At the PBEsol with the coupling to phonons level, Hf2ZrTiN4 (R-3m) shows a γ of 10.76 mJ/(mol K²).